Calculated properties

Compound  Symmetry  Theory  Remark  Result
tetragonal La2NiIr4Ge3  P-4m2  r2SCAN meta-GGA  -  energy above hull 28 meV/atom; cohesive energy 6.02 eV/atom; states at Fermi level 0.49 per eV per atom; unenhanced Sommerfeld coefficient 11.7 mJ/(mol K²); density 12.01 g/cm³; formation energy with spin-orbit coupling -0.746 eV/atom
LaGaTe2  P21/m  r²SCAN+rVV10  -  vibrational entropy (50 K) 32.4 J/(mol K); vibrational entropy (100 K) 81.2 J/(mol K); vibrational entropy (200 K) 143.6 J/(mol K); vibrational entropy (298 K) 182.4 J/(mol K); vibrational entropy (600 K) 251.2 J/(mol K); vibrational entropy (1000 K) 302.0 J/(mol K)
hexagonal GdAuGe  P63mc  r2SCAN meta-GGA  -  energy above hull 0.0 meV/atom; cohesive energy 4.66 eV/atom; states at Fermi level 0.13 per eV per atom; unenhanced Sommerfeld coefficient 0.96 mJ/(mol K²); density 11.04 g/cm³; formation energy with spin-orbit coupling -0.905 eV/atom
orthorhombic Sr2Rh4PtB4  Fmmm  r2SCAN meta-GGA  -  energy above hull 0.0 meV/atom; cohesive energy 5.75 eV/atom; states at Fermi level 0.09 per eV per atom; unenhanced Sommerfeld coefficient 2.4 mJ/(mol K²); density 8.66 g/cm³; formation energy with spin-orbit coupling -0.669 eV/atom
orthorhombic La2Ir  Pnma  r2SCAN meta-GGA  -  energy above hull 0.0 meV/atom; cohesive energy 5.68 eV/atom; states at Fermi level 0.72 per eV per atom; unenhanced Sommerfeld coefficient 5.13 mJ/(mol K²); density 7.70 g/cm³; formation energy with spin-orbit coupling -0.657 eV/atom
orthorhombic La2PdPtSn4  Amm2  r2SCAN meta-GGA  -  energy above hull 8 meV/atom; cohesive energy 4.73 eV/atom; states at Fermi level 0.42 per eV per atom; unenhanced Sommerfeld coefficient 7.84 mJ/(mol K²); density 8.62 g/cm³; formation energy with spin-orbit coupling -0.885 eV/atom
rhombohedral Ba2Pt6GaAs  R-3m  r2SCAN meta-GGA  -  energy above hull 53 meV/atom; cohesive energy 5.16 eV/atom; states at Fermi level 0.42 per eV per atom; unenhanced Sommerfeld coefficient 9.9 mJ/(mol K²); density 12.06 g/cm³; formation energy with spin-orbit coupling -0.727 eV/atom
orthorhombic ordered In0.625Ga0.375  Cmmm  r2SCAN meta-GGA  -  cohesive energy 2.50 eV/atom; states at Fermi level 0.41 per eV per atom; unenhanced Sommerfeld coefficient 0.97 mJ/(mol K²); density 7.01 g/cm³
TiCoAl5  P4/mmm  PBEsol+DMFT  -  electronic heat capacity coefficient γ 7.161 mJ/(mol K²)
Y6PtP2Se3  C2/m  r2SCAN meta-GGA  -  energy above hull 37 meV/atom; cohesive energy 5.63 eV/atom; states at Fermi level 0.47 per eV per atom; unenhanced Sommerfeld coefficient 13.2 mJ/(mol K²); density 5.96 g/cm³; formation energy with spin-orbit coupling -1.897 eV/atom
cubic Sr2Ca6Ru  Fm-3m  r2SCAN meta-GGA  -  energy above hull 42 meV/atom; cohesive energy 2.45 eV/atom; states at Fermi level 0.76 per eV per atom; unenhanced Sommerfeld coefficient 16.11 mJ/(mol K²); density 2.29 g/cm³
rhombohedral Zr3VZn8  R3m  r2SCAN meta-GGA  -  cohesive energy 3.11 eV/atom; states at Fermi level 0.35 per eV per atom; unenhanced Sommerfeld coefficient 9.8 mJ/(mol K²); density 7.36 g/cm³
tetragonal LaFeRuSi2  I-4m2  r2SCAN meta-GGA  -  energy above hull 52 meV/atom; cohesive energy 5.53 eV/atom; states at Fermi level 0.50 per eV per atom; unenhanced Sommerfeld coefficient 5.90 mJ/(mol K²); density 6.72 g/cm³
tetragonal Ba2PdAu4Ga3  P-4m2  r2SCAN meta-GGA  -  energy above hull 96 meV/atom; cohesive energy 3.63 eV/atom; states at Fermi level 0.43 per eV per atom; unenhanced Sommerfeld coefficient 10.2 mJ/(mol K²); density 10.05 g/cm³; formation energy with spin-orbit coupling -0.602 eV/atom
orthorhombic SrIrSb2  Immm  r²SCAN+rVV10  -  energy above hull 53 meV/atom; cohesive energy 4.49 eV/atom; states at Fermi level 0.35 per eV per atom; unenhanced Sommerfeld coefficient 3.28 mJ/(mol K²); density 8.81 g/cm³; formation energy with spin-orbit coupling -0.695 eV/atom
cubic V3Cr3Al2  Ia-3d  r²SCAN, quasi-harmonic to first order, at constant pressure, with the electrons' part, if any  -  heat capacity at constant pressure at 300 K by r2SCAN 184.8 J/(mol K)
Pd3Bi with Au on 12 of 24 Pd sites and Sb on 4 of 8 Bi sites  -  r2SCAN meta-GGA  it fails the test of stability  volume change on forming from the elements -10.3 %; heat of formation -0.173 eV/atom; energy above competing phases 0.074 eV/atom
rhombohedral Ho2Zn17  R-3m  r2SCAN meta-GGA  -  energy above hull 0.0 meV/atom; states at Fermi level 0.21 per eV per atom; unenhanced Sommerfeld coefficient 9.3 mJ/(mol K²); density 8.22 g/cm³
cubic Ta3Co20B6  Fm-3m  r2SCAN meta-GGA  -  energy above hull 33 meV/atom; cohesive energy 5.59 eV/atom; states at Fermi level 0.65 per eV per atom; unenhanced Sommerfeld coefficient 44.4 mJ/(mol K²); density 10.21 g/cm³; formation energy with spin-orbit coupling -0.229 eV/atom
orthorhombic VCu6Zn5  Cmmm  r2SCAN meta-GGA  -  energy above hull 50 meV/atom; cohesive energy 2.99 eV/atom; states at Fermi level 0.28 per eV per atom; unenhanced Sommerfeld coefficient 7.9 mJ/(mol K²); density 8.32 g/cm³
LuCuCoP2  I-4m2  PBEsol+DMFT  -  electronic heat capacity coefficient γ 4.280 mJ/(mol K²)
AuScS2  R-3m  r²SCAN, harmonic  -  ratio of the lowest phonon gap's upper edge to its lower (1 if there is no gap) by r2SCAN 1.08; zero-point energy by r2SCAN 37.5 meV per atom; vibrational entropy at 298 K by r2SCAN 134.8 J/(mol K)
monoclinic Ba3SrAu3  P21/m  r2SCAN meta-GGA  -  energy above hull 44 meV/atom; cohesive energy 3.26 eV/atom; states at Fermi level 0.65 per eV per atom; unenhanced Sommerfeld coefficient 10.78 mJ/(mol K²); density 6.37 g/cm³; formation energy with spin-orbit coupling -0.655 eV/atom
ScRhSn4  I4/mcm  r2SCAN meta-GGA  -  energy above hull 92 meV/atom; cohesive energy 4.11 eV/atom; states at Fermi level 0.36 per eV per atom; unenhanced Sommerfeld coefficient 5.10 mJ/(mol K²); density 7.59 g/cm³; formation energy with spin-orbit coupling -0.359 eV/atom
tetragonal Tm5Ir4Si10  P4/mbm  r2SCAN meta-GGA  4f levels left out  energy above hull 6 meV/atom; states at Fermi level 0.34 per eV per atom; unenhanced Sommerfeld coefficient 15.4 mJ/(mol K²); density 9.54 g/cm³; formation energy with spin-orbit coupling -0.949 eV/atom
cubic Ta2NbMo  F-43m  r2SCAN meta-GGA  -  energy above hull 66 meV/atom; cohesive energy 7.05 eV/atom; states at Fermi level 1.03 per eV per atom; unenhanced Sommerfeld coefficient 9.68 mJ/(mol K²); density 13.21 g/cm³; formation energy with spin-orbit coupling -0.054 eV/atom
monoclinic BaCoN3  C2/m  r2SCAN meta-GGA  -  vibrational entropy (50 K) 18.5 J/(mol K); vibrational entropy (100 K) 47.5 J/(mol K); vibrational entropy (200 K) 94.0 J/(mol K); vibrational entropy (298 K) 129.0 J/(mol K); vibrational entropy (600 K) 201.5 J/(mol K); vibrational entropy (1000 K) 260.5 J/(mol K)
Sr4GaBi4  P42/nmc  r²SCAN+rVV10  -  energy above hull 31 meV/atom; cohesive energy 3.23 eV/atom; states at Fermi level 0.44 per eV per atom; unenhanced Sommerfeld coefficient 9.36 mJ/(mol K²); density 6.41 g/cm³; formation energy with spin-orbit coupling -0.917 eV/atom
TaSe2  R-3m  r²SCAN+rVV10  -  vibrational entropy (50 K) 12.0 J/(mol K); vibrational entropy (100 K) 37.2 J/(mol K); vibrational entropy (200 K) 78.3 J/(mol K); vibrational entropy (298 K) 105.9 J/(mol K); vibrational entropy (600 K) 156.9 J/(mol K); vibrational entropy (1000 K) 194.7 J/(mol K)
Nb6FeAl  Pm-3  r2SCAN meta-GGA  -  energy above hull 27 meV/atom; cohesive energy 5.97 eV/atom; states at Fermi level 0.76 per eV per atom; unenhanced Sommerfeld coefficient 14.40 mJ/(mol K²); density 7.83 g/cm³
rhombohedral CrSnSe3  R-3  r2SCAN meta-GGA  -  energy above hull 87 meV/atom; cohesive energy 3.41 eV/atom; states at Fermi level 0.39 per eV per atom; unenhanced Sommerfeld coefficient 4.60 mJ/(mol K²); density 5.70 g/cm³; formation energy with spin-orbit coupling -0.545 eV/atom
CrFe2Ir  I-4m2  r2SCAN meta-GGA  -  energy above hull 62 meV/atom; cohesive energy 5.07 eV/atom; states at Fermi level 0.58 per eV per atom; unenhanced Sommerfeld coefficient 5.48 mJ/(mol K²); density 11.39 g/cm³; formation energy with spin-orbit coupling -0.087 eV/atom